Simulation summary

r2SCAN predicts that ordered Au2Ga0.5Al0.5 (P4/mmm, No. 123) has an energy above hull of 59 meV/atom, a cohesive energy of 3.54 eV/atom, a states at Fermi level of 0.26 per eV per atom, an unenhanced Sommerfeld coefficient of 1.83 mJ/(mol K²), a density of 14.6 g/cm³ and a formation energy with spin-orbit coupling of -0.197 eV/atom. r2SCAN predicts that CrMn4Ti3 (P4/mmm, No. 123) has an energy above hull of 15 meV/atom, a cohesive energy of 3.91 eV/atom, a states at Fermi level of 0.76 per eV per atom, an unenhanced Sommerfeld coefficient of 14.32 mJ/(mol K²) and a density of 6.25 g/cm³. r2SCAN+rVV10 predicts that As4Mg3Rb2Sn (Cm, No. 8) has an energy above hull of 0.0 meV/atom, a cohesive energy of 2.97 eV/atom, a states at Fermi level of 0.012 per eV per atom, an unenhanced Sommerfeld coefficient of 0.3 mJ/(mol K²), a density of 3.90 g/cm³ and a formation energy with spin-orbit coupling of -0.688 eV/atom. r2SCAN+U predicts that CrIrF6 (R-3) has an isochoric heat capacity (50 K) of 23.2 J/(mol K), an isochoric heat capacity (100 K) of 66.4 J/(mol K), an isochoric heat capacity (200 K) of 128.0 J/(mol K), an isochoric heat capacity (298 K) of 158.4 J/(mol K), an isochoric heat capacity (600 K) of 187.2 J/(mol K) and an isochoric heat capacity (1000 K) of 195.2 J/(mol K).